Computed values

Compound; Space group; Theory; Result
CdZnS2; P3m1; WC; "cell volume 87.55 Å³; number of formula units Z 1"
In5GaP4Sb2; C222; r²SCAN; "cell volume 662.0 Å³; number of atoms in the cell 24"